[r2SCAN] Cd₃Lu₄O₉ (C2/m): unit cell volume = 423.4 Å³, number of atoms in the cell = 32, volume per atom = 13.23 Å³